DFT results

compound; method; volume of the conventional unit cell [Å³]; number of atoms in the cell
Ni; DFT (LDA); 40.17; 4